Task: estimate the r²SCAN+rVV10 result for K₂TlCaCl₆ (P2₁/c).
Answer: net spin moment 0.00 μ_B/atom

Q: What does HSE06+D3(BJ) give for HfZrMoSe₆ (R3)?
A: The net spin moment is 0.23 μ_B/atom.